DFT results

tetragonal Ca₂Pt₄InGa₃ (P-4m2) | r²SCAN | states at Fermi level with spin-orbit coupling 0.41 per eV per atom
orthorhombic Y₃Co₄As₄ (Immm) | r²SCAN | density of states within about 0.4 eV of the Fermi level 0.643 states/eV per atom
zinc-blende GaAs (F-43m), Se on As's site next to a vacancy of Ga | HSE | transition level above valence band (0/-1) 0.26 eV | transition level below conduction band (0/-1) 1.09 eV | transition level above valence band (-1/-2) 0.46 eV | transition level below conduction band (-1/-2) 0.89 eV
monoclinic C₈H₂₀Cl₃NPd (C2/m) | r2SCAN+rVV10 | nearest neighbours (H–C) 1.09 Å | nearest neighbours (N–C) 1.51 Å | nearest neighbours (Pd–Cl) 2.29 Å
monoclinic C₆H₁₀N₁₈O₄ (P2₁/c) | r2SCAN+rVV10 shifted to the HSE06 gap | refractive index at long wavelengths 1.83 | electronic permittivity 3.36 | refractive index at 589 nm 1.92 | birefringence at long wavelengths 0.180 | birefringence at 589 nm 0.218 | Abbe number 9.8
tetragonal YCu₂O₄ (I4₁/a) | SevenNet-0 (machine-learned potential) | elastic constant C44 49.22 GPa | Poisson's ratio (Hill average) 0.346 | longitudinal speed of sound in a polycrystal 6.099 km/s | transverse speed of sound in a polycrystal 2.962 km/s | elastic Debye temperature 442.9 K
MgSn(PO4)2 (C2/m), electrons | r2SCAN+SOC | Seebeck coefficient at 900 K (doping 1e+18 per cm³) -570 μV/K | Seebeck coefficient at 900 K (doping 1e+19 per cm³) -373 μV/K | Seebeck coefficient at 900 K (doping 1e+20 per cm³) -187 μV/K | Seebeck coefficient at 900 K (doping 1e+21 per cm³) -63 μV/K
hexagonal CoAuS₂ (P6₃/mmc) | r²SCAN | rms displacement along one axis at 0 K (Co) 0.035 Å | rms displacement along one axis at 0 K (Au) 0.038 Å | rms displacement along one axis at 0 K (S) 0.043 Å
monoclinic PtP₂Br₈ (C2/m) | r2SCAN+rVV10 | electron mass (at 8° from a) 0.46 m_e | electron mass (along b) 0.88 m_e | electron mass (at 8° from the normal to the ab plane) 1.2 m_e
K2AgSb3O9 (Pn-3), Sb vacancy | r2SCAN with HSE06 band edges | emission width at 300 K (electron capture at charge +1) 0.46 eV
Si2N2O (Cmc21), B migration by the interstitial mechanism, orthorhombic, charge -1 | r²SCAN | migration barrier (within the (0 0 1) plane) 3.39 eV | upper bound on the migration barrier (in all three dimensions) 3.63 eV
tetragonal Mg₂Pd₆B (P4/mmm) | r²SCAN | field gradient Vzz (Mg) -0.06 ×10²¹ V/m² | field gradient's asymmetry (Mg) 0.00 | quadrupole coupling size (Mg) 0.265 MHz | highest NQR line (Mg) 0.080 MHz | field gradient Vzz (B) -0.32 ×10²¹ V/m² | field gradient's asymmetry (B) 0.00